[LDA] 1T-TiTe2 in P-3m1: volume of the unit cell = 73.96 Å³, number of formula units Z = 1
[r2SCAN] Zr23S32 in P1: cell volume (55 atoms) = 1115 Å³
[optB88-vdW] SnTiSSe3 in Cm: unit cell volume = 291.9 Å³, number of formula units Z = 2
[r2SCAN+rVV10] Ba8As4Br3Cl in R-3m: volume of the conventional unit cell (hexagonal axes, 48 atoms) = 1803 Å³
[PET-MAD-S 1.6 (machine-learned potential)] Y4Ir2Pd in R-3m: unit cell volume (hexagonal axes, 21 atoms) = 479.8 Å³
[MACE-MPA-0 (machine-learned potential)] Al3BP3Sb in Amm2: unit cell volume (Z = 2) = 324.9 Å³
[r2SCAN] Zn2CdRb2GeTe6 in C2/c: cell volume V = 3479 Å³, number of atoms in the cell = 96
[r2SCAN] AgPd5Gd2 in P4/mmm: cell volume V (8 atoms) = 141.7 Å³, volume per atom = 17.71 Å³